Formula; Space group; Case; Functional; Median mean free path of heat carriers [nm]; Median group speed of heat-conducting phonon modes [km/s]; Median relaxation time τ of the heat carriers [ps]
CaAl2S4; Fddd; at 300 K; r2SCAN; 22; 3.2; 6.1
LiSrSb; Pnma, #62; at a temperature of 300 K; r2SCAN+rVV10; 26; 1.9; 14
SrGa₂P₂; P6₃/mmc, #194; at a temperature of 300 K; r2SCAN; 50; 2.8; 20
BaCaMn₂O₅; P4/mmm, #123; at a temperature of 300 K; r2SCAN+U; 20; 3.3; 6.8
Ba₂MgZrS₅; Cmc2₁, #36; at a temperature of 300 K; r2SCAN+rVV10; 22; 2.1; 10
zinc-blende MnS; -; at a temperature of 300 K; r2SCAN; 240; 2.6; 82
CeHf₃O₈; P1̄, #2; at a temperature of 600 K; r2SCAN; 5.0; 2.4; 2.1
SrInAs; Pnma, #62; at a temperature of 300 K; r2SCAN+rVV10; 17; 2.0; 7.5
ZnTe₆O₁₃; R3̄, #148; at a temperature of 300 K; r2SCAN; 14; 2.3; 6.6
EuSnSbO6; P312; at 300 K; r2SCAN; 36; 2.7; 13
CuMgCoO₄; Imma, #74; at a temperature of 600 K; r2SCAN+U; 64; 4.2; 13
Gd3Cu3Sb4; I-43d; at 600 K; r2SCAN; 19; 2.2; 6.9
InAlSeS₂; Cmc2₁, #36; at a temperature of 300 K; r2SCAN+rVV10; 68; 2.2; 27
CeBS₃; Pna2₁, #33; at a temperature of 600 K; r2SCAN; 12; 2.5; 4.0
gallogermanate bromide sodalite (Na₄Ga₃Ge₃O₁₂Br); -; at a temperature of 600 K; r2SCAN; 31; 2.4; 9.1
Cs₃As₂Cl₉; P3̄m1, #164; at a temperature of 300 K; r2SCAN+rVV10; 7.1; 1.5; 4.6